First-principles data

Calculations on CsScF4 [I-4m2] with DFT (PBEsol) yield a volume of the conventional unit cell of 243.3 Å³, a number of formula units Z of 2 and a volume per atom of 20.28 Å³.